First-principles data

* B-doped TiSi(101)/Si(001) interface (B on Si site), areal density 1.69 × 10¹⁴ cm⁻²: HSE06 hybrid DFT (remark: a lone dopant may differ; an idealized interface; the same calculation in r2SCAN failed its lab check) n-type SBH 0.62 eV, p-type Schottky barrier height 0.54 eV
* InGaP2(001)/NbC interface: r²SCAN with HSE06 band edges (remark: this method failed a lab check: a barrier's change between two contacts on one III–V crystal; this method failed a lab check: a barrier's change between two nitrides or other such compounds on Si or Ge) ΦBn 0.52 eV, ΦBp 1.21 eV
* Si(001)/Nb5Si3 interface, with segregated Cl: r²SCAN with HSE06 band edges (remark: this method failed its lab check) ΦBn 0.48 eV, ΦBp 0.64 eV
* TiRh3 on Ga2AsP(001): r²SCAN with HSE06 band edges (remark: this method failed its lab check) ΦBn 1.13 eV, ΦBp 0.67 eV
* I4/m Ti4O5(100) on P-3m1 BaMg2P2(10-11): r²SCAN+rVV10 with HSE06 band edges (remark: this method failed a lab check: a barrier's change between two metals on one substrate) ΦBn 0.00791 eV, ΦBp 1.75 eV
* 4H-SiC(000-1)/Ir2P interface: r²SCAN with HSE06 band edges (remark: this method failed its lab check) ΦBn 1.06 eV, ΦBp 2.08 eV
* I4/mcm Ta2B(101) contact to Pnma K2SO4(001): r²SCAN+rVV10 with HSE06 band edges (remark: this method failed a lab check: a barrier's change between two metals on one substrate) ΦBn 1.87 eV, ΦBp 5.71 eV
* P213 RhSi(111) contact to P42/mnm TiO2(110): r²SCAN+rVV10 with HSE06 band edges (remark: this method failed a lab check: a barrier's change between two metals on one substrate) ΦBn 0.428 eV, ΦBp 2.95 eV